Calculated properties

Li2FeCoP2 (space group P-4m2, #115)
functional: PET-OMat-S (machine-learned potential)
cell volume V: 78.98 Å³
number of formula units Z: 1

Ag2AlGaO4 (space group R-3m)
functional: DFT-PBEsol
cell volume (hexagonal axes): 274.3 Å³
number of formula units Z: 3